Simulation summary

With r2SCAN, we obtain for the ZrSc2 (100) surface (space group No. 12) a specific surface energy of 1.22 J/m².